{"formula": "1L-ZrSe3 contacted by PdTe2", "xc": "r²SCAN+rVV10", "ideal work of separation (unrelaxed) [J/m²]": 0.289, "height of the monolayer above the substrate surface [Å]": 3.46, "contact work function [eV]": 4.80, "vacuum level with the sheet relative to that without it [eV]": 0.143}